Simulation summary

Compound & Symmetry & Method & Result \\
\hline
VW$_{2}$MoSi$_{8}$ (vanadium tungsten molybdenum silicide) & Pmmm & r2SCAN meta-GGA & cell volume (12 atoms) 158.3 Å³; volume per atom 13.19 Å³ \\
Cd$_{4}$HgSe$_{5}$ (cadmium mercury selenide) & I$\bar{4}$ & MACE-MPA-0 (machine-learned potential) & cell volume 609.3 Å³; number of formula units Z 2 \\
HfTaMo$_{4}$ intermetallic & Cmmm & DFT (PBEsol) & cell volume 196.6 Å³; number of atoms in the cell 12 \\
Nb2Cr3Co & R-3m & MACE-MPA-0 (machine-learned potential) & cell volume (hexagonal axes) 246.1 Å³; number of atoms in the cell 18 \\
SiCP$_{2}$ & P2$_{1}$ & PET-OMat-S (machine-learned potential) & cell volume 232.5 Å³; number of atoms in the cell 16 \\
TiPdGe (titanium palladium germanide) & Pnma & PET-OMat-S (machine-learned potential) & cell volume 189.1 Å³; number of atoms in the cell 12 \\
tolbachite (cupric chloride) & - & DFT-LDA & cell volume (Z = 2) 111.3 Å³ \\
NaPtInPb intermetallic & F$\bar{4}$3m & PET-OMat-S (machine-learned potential) & cell volume (16 atoms) 342.2 Å³ \\